Computed values

- orthorhombic TaMo3 [Cmmm]: PBEsol electron-phonon coupling constant λ 0.269, electrons' mean free path at 300 K 18.03 nm
- PtTe2 [P-3m1]: PBEsol with the coupling to phonons Sommerfeld coefficient γ 4.20 mJ/(mol K²)